First-principles data

We ran r²SCAN on Zn2Ni3La2 [C2/m, No. 12] and found that its 46 component of the elastic stiffness tensor in Voigt notation is -7.4 GPa.
We ran r²SCAN+U on MgV2O4 [P1] and found that its 24 component of the elastic stiffness tensor in Voigt notation is -18.4 GPa, its 25 component of the elastic stiffness tensor in Voigt notation is 2.2 GPa, its 26 component of the elastic stiffness tensor in Voigt notation is 4.8 GPa, its 34 component of the elastic stiffness tensor in Voigt notation is 0.3 GPa, its 35 component of the elastic stiffness tensor in Voigt notation is -2.0 GPa and its 36 component of the elastic stiffness tensor in Voigt notation is -2.3 GPa.
When Au5In [C2/m] is calculated with r²SCAN, the 44 component of the elastic stiffness tensor in Voigt notation is 25.2 GPa, the 55 component of the elastic stiffness tensor in Voigt notation is 13.4 GPa, the 66 component of the elastic stiffness tensor in Voigt notation is 25.6 GPa, the 15 component of the elastic stiffness tensor in Voigt notation is 1.5 GPa, the 25 component of the elastic stiffness tensor in Voigt notation is -0.6 GPa and the 35 component of the elastic stiffness tensor in Voigt notation is -1.0 GPa.
We ran r²SCAN on IrRhNi2 [Cm, No. 8] and found that its 46 component of the elastic stiffness tensor in Voigt notation is 30.3 GPa.
When C9H6DyN3O7 [P-1, No. 2] is calculated with r²SCAN+rVV10, the 11 component of the elastic stiffness tensor in Voigt notation is 48.9 GPa, the 12 component of the elastic stiffness tensor in Voigt notation is 31.9 GPa, the 13 component of the elastic stiffness tensor in Voigt notation is 21.4 GPa, the 22 component of the elastic stiffness tensor in Voigt notation is 72.4 GPa, the 23 component of the elastic stiffness tensor in Voigt notation is 25.1 GPa and the 33 component of the elastic stiffness tensor in Voigt notation is 75.1 GPa.
When RuFeLaSi2 [I-4m2, No. 119] is calculated with r²SCAN, the 11 component of the elastic stiffness tensor in Voigt notation is 207 GPa, the 12 component of the elastic stiffness tensor in Voigt notation is 67.8 GPa, the 13 component of the elastic stiffness tensor in Voigt notation is 95.5 GPa, the 33 component of the elastic stiffness tensor in Voigt notation is 136 GPa, the 44 component of the elastic stiffness tensor in Voigt notation is 85.5 GPa and the 66 component of the elastic stiffness tensor in Voigt notation is 78.3 GPa.
We ran r²SCAN on ScLu15O24 [C2, No. 5] and found that its 46 component of the elastic stiffness tensor in Voigt notation is -0.2 GPa.
When C22H22MnN8O6S2 [P-1] is calculated with r²SCAN+rVV10, the 45 component of the elastic stiffness tensor in Voigt notation is 0.5 GPa, the 46 component of the elastic stiffness tensor in Voigt notation is 1.4 GPa and the 56 component of the elastic stiffness tensor in Voigt notation is -1.5 GPa.
We ran r²SCAN+rVV10 on TiOF2 [C2221, No. 20] and found that its 44 component of the elastic stiffness tensor in Voigt notation is 33.1 GPa, its 55 component of the elastic stiffness tensor in Voigt notation is 86.7 GPa and its 66 component of the elastic stiffness tensor in Voigt notation is 22.1 GPa.
We ran r²SCAN on Zr3GaN [Cmcm] and found that its 44 component of the elastic stiffness tensor in Voigt notation is 93.6 GPa, its 55 component of the elastic stiffness tensor in Voigt notation is 114 GPa and its 66 component of the elastic stiffness tensor in Voigt notation is 128 GPa.
When CaSiP2O8 [C2/m, No. 12] is calculated with r²SCAN, the 44 component of the elastic stiffness tensor in Voigt notation is 79.3 GPa, the 55 component of the elastic stiffness tensor in Voigt notation is 61.6 GPa, the 66 component of the elastic stiffness tensor in Voigt notation is 90.3 GPa, the 15 component of the elastic stiffness tensor in Voigt notation is -26.0 GPa, the 25 component of the elastic stiffness tensor in Voigt notation is -25.4 GPa and the 35 component of the elastic stiffness tensor in Voigt notation is -13.9 GPa.
We ran r²SCAN on KHC4O4Cl2 [P1, No. 1] and found that its 45 component of the elastic stiffness tensor in Voigt notation is -0.8 GPa, its 46 component of the elastic stiffness tensor in Voigt notation is -6.1 GPa and its 56 component of the elastic stiffness tensor in Voigt notation is -1.1 GPa.
When IrPtAgO6 [P-31c, No. 163] is calculated with r²SCAN, the 11 component of the elastic stiffness tensor in Voigt notation is 246 GPa, the 12 component of the elastic stiffness tensor in Voigt notation is 126 GPa, the 13 component of the elastic stiffness tensor in Voigt notation is 61.3 GPa, the 33 component of the elastic stiffness tensor in Voigt notation is 90.9 GPa, the 44 component of the elastic stiffness tensor in Voigt notation is 20.6 GPa and the 15 component of the elastic stiffness tensor in Voigt notation is -12.1 GPa.
We ran r²SCAN+U on Ti2Ni3Te3O16 [Cm, No. 8] and found that its 44 component of the elastic stiffness tensor in Voigt notation is 39.0 GPa, its 55 component of the elastic stiffness tensor in Voigt notation is 44.0 GPa, its 66 component of the elastic stiffness tensor in Voigt notation is 70.7 GPa, its 15 component of the elastic stiffness tensor in Voigt notation is 20.9 GPa, its 25 component of the elastic stiffness tensor in Voigt notation is 10.9 GPa and its 35 component of the elastic stiffness tensor in Voigt notation is 21.4 GPa.
We ran r²SCAN on Zr5Sc5Ge6 [Amm2, No. 38] and found that its 11 component of the elastic stiffness tensor in Voigt notation is 204 GPa, its 12 component of the elastic stiffness tensor in Voigt notation is 38.8 GPa, its 13 component of the elastic stiffness tensor in Voigt notation is 39.4 GPa, its 22 component of the elastic stiffness tensor in Voigt notation is 241 GPa, its 23 component of the elastic stiffness tensor in Voigt notation is 80.5 GPa and its 33 component of the elastic stiffness tensor in Voigt notation is 248 GPa.
We ran r²SCAN on KCdCO3F [P-6c2, No. 188] and found that its 11 component of the elastic stiffness tensor in Voigt notation is 79.1 GPa, its 12 component of the elastic stiffness tensor in Voigt notation is 41.0 GPa, its 13 component of the elastic stiffness tensor in Voigt notation is 26.9 GPa, its 33 component of the elastic stiffness tensor in Voigt notation is 106 GPa and its 44 component of the elastic stiffness tensor in Voigt notation is 15.9 GPa.
We ran r²SCAN+rVV10 on RePCl9 [P-1, No. 2] and found that its 11 component of the elastic stiffness tensor in Voigt notation is 23.1 GPa, its 12 component of the elastic stiffness tensor in Voigt notation is 11.1 GPa, its 13 component of the elastic stiffness tensor in Voigt notation is 7.9 GPa, its 22 component of the elastic stiffness tensor in Voigt notation is 24.3 GPa, its 23 component of the elastic stiffness tensor in Voigt notation is 9.7 GPa and its 33 component of the elastic stiffness tensor in Voigt notation is 29.5 GPa.
We ran r²SCAN+rVV10 on C10H10N2O2S [Cc] and found that its 44 component of the elastic stiffness tensor in Voigt notation is 3.9 GPa, its 55 component of the elastic stiffness tensor in Voigt notation is 5.8 GPa, its 66 component of the elastic stiffness tensor in Voigt notation is 4.4 GPa, its 15 component of the elastic stiffness tensor in Voigt notation is 0.5 GPa, its 25 component of the elastic stiffness tensor in Voigt notation is 0.3 GPa and its 35 component of the elastic stiffness tensor in Voigt notation is -0.4 GPa.
We ran r²SCAN on ZnGa3Al2 [P-1] and found that its 45 component of the elastic stiffness tensor in Voigt notation is 0.9 GPa, its 46 component of the elastic stiffness tensor in Voigt notation is 0.3 GPa and its 56 component of the elastic stiffness tensor in Voigt notation is 7.7 GPa.
When Ga2Se2S [Cc] is calculated with r²SCAN, the 11 component of the elastic stiffness tensor in Voigt notation is 53.9 GPa, the 12 component of the elastic stiffness tensor in Voigt notation is 21.0 GPa, the 13 component of the elastic stiffness tensor in Voigt notation is 14.5 GPa, the 22 component of the elastic stiffness tensor in Voigt notation is 68.1 GPa, the 23 component of the elastic stiffness tensor in Voigt notation is 18.7 GPa and the 33 component of the elastic stiffness tensor in Voigt notation is 108 GPa.
When Pt2PdTe6 [P-31m, No. 162] is calculated with r²SCAN+rVV10, the 11 component of the elastic stiffness tensor in Voigt notation is 149 GPa, the 12 component of the elastic stiffness tensor in Voigt notation is 49.9 GPa, the 13 component of the elastic stiffness tensor in Voigt notation is 34.7 GPa, the 33 component of the elastic stiffness tensor in Voigt notation is 56.3 GPa, the 44 component of the elastic stiffness tensor in Voigt notation is 30.3 GPa and the 15 component of the elastic stiffness tensor in Voigt notation is 16.1 GPa.
When PtCrO4 [I41md] is calculated with r²SCAN, the 11 component of the elastic stiffness tensor in Voigt notation is 484 GPa, the 12 component of the elastic stiffness tensor in Voigt notation is 60.5 GPa, the 13 component of the elastic stiffness tensor in Voigt notation is 178 GPa, the 33 component of the elastic stiffness tensor in Voigt notation is 495 GPa, the 44 component of the elastic stiffness tensor in Voigt notation is 120 GPa and the 66 component of the elastic stiffness tensor in Voigt notation is 24.6 GPa.
We ran r²SCAN+U+rVV10 on Ge2WF8 [P-1, No. 2] and found that its 45 component of the elastic stiffness tensor in Voigt notation is -2.1 GPa, its 46 component of the elastic stiffness tensor in Voigt notation is -1.4 GPa and its 56 component of the elastic stiffness tensor in Voigt notation is 0.5 GPa.
We ran r²SCAN on GaPt4Ca2Si3 [P-4m2, No. 115] and found that its 11 component of the elastic stiffness tensor in Voigt notation is 184 GPa, its 12 component of the elastic stiffness tensor in Voigt notation is 79.2 GPa, its 13 component of the elastic stiffness tensor in Voigt notation is 127 GPa, its 33 component of the elastic stiffness tensor in Voigt notation is 198 GPa, its 44 component of the elastic stiffness tensor in Voigt notation is 52.2 GPa and its 66 component of the elastic stiffness tensor in Voigt notation is 1.1 GPa.
We ran r²SCAN on Ni2RuAl3 [P4/mmm] and found that its 11 component of the elastic stiffness tensor in Voigt notation is 285 GPa, its 12 component of the elastic stiffness tensor in Voigt notation is 149 GPa, its 13 component of the elastic stiffness tensor in Voigt notation is 120 GPa, its 33 component of the elastic stiffness tensor in Voigt notation is 343 GPa, its 44 component of the elastic stiffness tensor in Voigt notation is 121 GPa and its 66 component of the elastic stiffness tensor in Voigt notation is 136 GPa.
We ran r²SCAN on HfScY2P4 [P2/m, No. 10] and found that its 46 component of the elastic stiffness tensor in Voigt notation is 22.6 GPa.
We ran r²SCAN on Ni6ScGe4 [P-6m2, No. 187] and found that its 11 component of the elastic stiffness tensor in Voigt notation is 236 GPa, its 12 component of the elastic stiffness tensor in Voigt notation is 140 GPa, its 13 component of the elastic stiffness tensor in Voigt notation is 132 GPa, its 33 component of the elastic stiffness tensor in Voigt notation is 240 GPa and its 44 component of the elastic stiffness tensor in Voigt notation is 68.9 GPa.
We ran r²SCAN+rVV10 on MnZn3Te4 [P-43m, No. 215] and found that its 11 component of the elastic stiffness tensor in Voigt notation is 66.8 GPa, its 12 component of the elastic stiffness tensor in Voigt notation is 40.3 GPa and its 44 component of the elastic stiffness tensor in Voigt notation is 27.5 GPa.
When C4H14N2O11S2U [C2/c, No. 15] is calculated with r²SCAN+rVV10, the 44 component of the elastic stiffness tensor in Voigt notation is 14.3 GPa, the 55 component of the elastic stiffness tensor in Voigt notation is 17.1 GPa, the 66 component of the elastic stiffness tensor in Voigt notation is 11.6 GPa, the 15 component of the elastic stiffness tensor in Voigt notation is -7.1 GPa, the 25 component of the elastic stiffness tensor in Voigt notation is -4.4 GPa and the 35 component of the elastic stiffness tensor in Voigt notation is -20.1 GPa.
When ThMnSe3 [Cmcm, No. 63] is calculated with r²SCAN, the 44 component of the elastic stiffness tensor in Voigt notation is 33.2 GPa, the 55 component of the elastic stiffness tensor in Voigt notation is 38.3 GPa and the 66 component of the elastic stiffness tensor in Voigt notation is 29.7 GPa.
When NaAlO2 [P41212] is calculated with r²SCAN, the 11 component of the elastic stiffness tensor in Voigt notation is 110 GPa, the 12 component of the elastic stiffness tensor in Voigt notation is 51.2 GPa, the 13 component of the elastic stiffness tensor in Voigt notation is 83.0 GPa, the 33 component of the elastic stiffness tensor in Voigt notation is 169 GPa, the 44 component of the elastic stiffness tensor in Voigt notation is 68.2 GPa and the 66 component of the elastic stiffness tensor in Voigt notation is 41.6 GPa.
When HgAg2SiTe3Se [Cm, No. 8] is calculated with r²SCAN+rVV10, the 46 component of the elastic stiffness tensor in Voigt notation is -1.1 GPa.